First-principles data

Gd2Si0.25Ge0.75O5 [P21/c], random alloy
functional: r2SCAN
mean absolute spin magnetic moment within Gd atomic spheres: 6.86 μ_B

Fe0.25Y0.75Pd3 [Pm-3m, #221], random solid solution
functional: r2SCAN
mean absolute spin magnetic moment within Fe atomic spheres: 3.65 μ_B
mean absolute spin magnetic moment within Pd atomic spheres: 0.07 μ_B

W0.85V0.15S2 [R3m, #160], random solid solution
functional: r2SCAN+rVV10
mean absolute spin magnetic moment within V atomic spheres: 0.22 μ_B

Mn0.75Co0.25Pt3 [Pm-3m, #221], random solid solution
functional: r2SCAN
mean absolute spin magnetic moment within Mn atomic spheres: 4.07 μ_B
mean absolute spin magnetic moment within Co atomic spheres: 2.34 μ_B
mean absolute spin magnetic moment within Pt atomic spheres: 0.25 μ_B

Gd0.125Y0.875TaO4 [C2/c, #15], random solid solution
functional: r2SCAN
mean absolute spin magnetic moment within Gd atomic spheres: 6.87 μ_B

Y1.5Bi0.5Ir2O7 [Fd-3m, #227], random solid solution
functional: r2SCAN
mean absolute spin magnetic moment within Ir atomic spheres: 0.25 μ_B

Ni2Si0.5Ge0.5O4 [Fd-3m], random alloy
functional: r2SCAN+U
mean absolute spin magnetic moment within Ni atomic spheres: 1.70 μ_B
mean absolute spin magnetic moment within O atomic spheres: 0.07 μ_B

Y1.75Ca0.25Ru2O7 [Fd-3m, #227], random solid solution
functional: r2SCAN
mean absolute spin magnetic moment within Ru atomic spheres: 1.20 μ_B